{"formula": "FeRh2Ga", "sg": "P4/mmm, tetragonal", "xc": "PET-OMat-S (machine-learned potential)", "remark": "without LO-TO splitting", "highest phonon wavenumber at q = 0 (without LO–TO splitting) [cm⁻¹]": 245}
{"formula": "RbLuO2", "sg": "R-3m, rhombohedral", "case": "at 600 K", "xc": "DFT (r2SCAN)", "phononic part of the thermal conductivity [W/mK]": 4.0, "κ_lat without phonon-isotope scattering [W/mK]": 4.1, "lattice thermal conductivity at a crystallite size of 100 nm [W/mK]": 3.4, "lattice contribution to the thermal diffusivity [mm²/s]": 1.6, "volumetric specific heat at constant volume [MJ/(m³ K)]": 2.46, "heat-capacity-weighted anharmonic linewidth-to-frequency ratio in percent": 4.3}